Zr2TaAg in Pmmm by r2SCAN => Vzz(Zr) 2.36 ×10²¹ V/m², EFG asymmetry parameter η at the Zr site 0.91, abs(CQ) for Zr 10.0 MHz, maximum zirconium nuclear quadrupole resonance (NQR) frequency 2.70 MHz, Vzz(Ta) 25.1 ×10²¹ V/m², EFG asymmetry parameter η at the Ta site 0.74
Cu3As4O6F6 in I23 by r2SCAN+U => Vzz(F) 12.1 ×10²¹ V/m², EFG asymmetry parameter η at the F site 0.04
CsTlCuCl6 in C2 by r2SCAN+U+rVV10 => Vzz(Cu) -14.7 ×10²¹ V/m², EFG asymmetry parameter η at the Cu site 0.01, abs(CQ) for Cu 78.4 MHz, maximum copper nuclear quadrupole resonance (NQR) frequency 39.2 MHz
IrHBr4 in C2/c by r2SCAN+rVV10 => Vzz(H) 0.42 ×10²¹ V/m², EFG asymmetry parameter η at the H site 0.08, abs(CQ) for H 0.029 MHz, maximum hydrogen nuclear quadrupole resonance (NQR) frequency 0.022 MHz
CsMoSbO6 in Ima2 by r2SCAN => Vzz(Cs) -3.69 ×10²¹ V/m², EFG asymmetry parameter η at the Cs site 0.55, abs(CQ) for Cs 0.306 MHz, maximum cesium nuclear quadrupole resonance (NQR) frequency 0.064 MHz, Vzz(Mo) 13.7 ×10²¹ V/m², EFG asymmetry parameter η at the Mo site 0.27
Hf2MoB2 in Immm by r2SCAN => Vzz(Hf) -7.11 ×10²¹ V/m², EFG asymmetry parameter η at the Hf site 0.06, abs(CQ) for Hf 579 MHz, maximum hafnium nuclear quadrupole resonance (NQR) frequency 124 MHz, Vzz(Mo) -14.9 ×10²¹ V/m², EFG asymmetry parameter η at the Mo site 0.87
Zr4GaGe in P4/mcc by r2SCAN => Vzz(Zr) 6.01 ×10²¹ V/m², EFG asymmetry parameter η at the Zr site 0.18, abs(CQ) for Zr 25.6 MHz, maximum zirconium nuclear quadrupole resonance (NQR) frequency 7.63 MHz, Vzz(Ga) 7.01 ×10²¹ V/m², EFG asymmetry parameter η at the Ga site 0.00
YPt2Zn in R-3m by r2SCAN => Vzz(Y) -5.88 ×10²¹ V/m², EFG asymmetry parameter η at the Y site 0.00, Vzz(Zn) 7.22 ×10²¹ V/m², EFG asymmetry parameter η at the Zn site 0.00, abs(CQ) for Zn 21.3 MHz, maximum zinc nuclear quadrupole resonance (NQR) frequency 6.39 MHz
La8AgGa2 in C2/m by r2SCAN => Vzz(Ag) 3.44 ×10²¹ V/m², EFG asymmetry parameter η at the Ag site 0.65, Vzz(Ga) -2.11 ×10²¹ V/m², EFG asymmetry parameter η at the Ga site 0.64, abs(CQ) for Ga 8.74 MHz, maximum gallium nuclear quadrupole resonance (NQR) frequency 4.66 MHz
VFe2Rh in P4/mmm by r2SCAN => Vzz(Rh) -4.86 ×10²¹ V/m², EFG asymmetry parameter η at the Rh site 0.00
Sr3Rh2Zn9 in Immm by r2SCAN => Vzz(Rh) -1.97 ×10²¹ V/m², EFG asymmetry parameter η at the Rh site 0.30
AcCdSbO in P4/nmm by r2SCAN => Vzz(Ac) 30.1 ×10²¹ V/m², EFG asymmetry parameter η at the Ac site 0.00, Vzz(Cd) -2.53 ×10²¹ V/m², EFG asymmetry parameter η at the Cd site 0.00, Vzz(Sb) 7.86 ×10²¹ V/m², EFG asymmetry parameter η at the Sb site 0.00